{"formula": "C2/m Sb2AsS2(20-1) on Fm-3m GeTe(100)", "xc": "r²SCAN+rVV10", "work of separation [J m-2]": 0.40, "shortest interatomic distance across the interface [angstrom]": 3.19, "potential step due to the interface dipole [eV]": 0.10}
{"formula": "film of cubic PbSe (111) on trigonal Ge2Sb2Te5 (0001)", "xc": "r²SCAN+rVV10", "work of separation [J m-2]": 0.35, "shortest interatomic distance across the interface [angstrom]": 3.47}
{"formula": "Mo (110) bonded to Si-terminated W5Si3 (110)", "xc": "r²SCAN+rVV10", "remark": "this method failed its lab check", "work of separation [J m-2]": 4.26, "work of adhesion (capped at twice the metal surface energy) [J m-2]": 4.26, "equilibrium contact angle [deg]": 75}
{"formula": "Fm-3m Cu(111) on P63/mmc Li3As(10-10), fit 2", "xc": "r²SCAN+rVV10", "remark": "this method failed a lab check: work of separation", "work of separation [J m-2]": 1.11}
{"formula": "film of cubic TiN (100) on trigonal PtS2 (0001)", "xc": "r²SCAN+rVV10", "remark": "this method failed a lab check: work of separation", "work of separation [J m-2]": 1.12}
{"formula": "film of monoclinic CuAl (10-1) on hexagonal YCu5 (10-10)", "xc": "r²SCAN+rVV10", "work of separation [J m-2]": 3.25, "shortest interatomic distance across the interface [angstrom]": 2.34, "work function difference (CuAl minus YCu5) [eV]": 0.03}
{"formula": "C2/m CuAl(001) on Fm-3m TiN(100)", "xc": "r²SCAN+rVV10", "work of separation [J m-2]": 1.59, "shortest interatomic distance across the interface [angstrom]": 1.90, "work function difference (CuAl minus TiN) [eV]": 1.62}
{"formula": "film of orthorhombic Ca2SiO4 (010) on rhombohedral Ga2O3 (01-12)", "xc": "r²SCAN+rVV10", "work of separation [J m-2]": 1.50, "shortest interatomic distance across the interface [angstrom]": 1.95, "potential step due to the interface dipole [eV]": -1.80}
{"formula": "film of monoclinic ZrO2 (11-1) on monoclinic HfO2 (11-1)", "xc": "r²SCAN+rVV10", "work of separation [J m-2]": 2.83, "shortest interatomic distance across the interface [angstrom]": 2.05, "potential step due to the interface dipole [eV]": -0.248}
{"formula": "film of orthorhombic Ta3S2 (010) on hexagonal NbB2 (0001)", "xc": "r²SCAN+rVV10", "work of separation [J m-2]": 2.10, "shortest interatomic distance across the interface [angstrom]": 2.41, "work function difference (Ta3S2 minus NbB2) [eV]": 0.32}
{"formula": "film of hexagonal LaZn5 (11-21) on monoclinic ZrO2 (11-1)", "xc": "r²SCAN+rVV10", "remark": "this method failed a lab check: work of separation", "work of separation [J m-2]": 1.12}
{"formula": "Pm-3m HoTl(100) on P63/m Si3N4(10-10)", "xc": "r²SCAN+rVV10", "remark": "this method failed a lab check: work of separation", "work of separation [J m-2]": 3.38}
{"formula": "film of cubic BaSnO3 (110) on monoclinic BiScO3 (010)", "xc": "r²SCAN+rVV10", "work of separation [J m-2]": 2.79, "shortest interatomic distance across the interface [angstrom]": 2.01}
{"formula": "2L-HfZrS6", "xc": "r²SCAN+rVV10", "remark": "this method failed a lab check: work of separation", "work of separation [J m-2]": 0.325}
{"formula": "film of L12 VRh3 (100) on tetragonal HfH2 (101)", "xc": "r²SCAN+rVV10", "work of separation [J m-2]": 4.20, "shortest interatomic distance across the interface [angstrom]": 1.77, "work function difference (VRh3 minus HfH2) [eV]": 1.22}
{"formula": "film of monoclinic TaSb2 (10-1) on fcc Ni (100), lattice match 2", "xc": "r²SCAN+rVV10", "work of separation [J m-2]": 2.43, "shortest interatomic distance across the interface [angstrom]": 2.36, "work function difference (TaSb2 minus Ni) [eV]": -0.225}